Simulation summary

Crystal; Space group; System; Method; Remark; ΔEf [eV]
In2GaAsSb2; Pm; neutral Vac_In center (site 2 of 4), supercell size: 24 atoms, reference: pure elements; PBE; doubtful; 2.25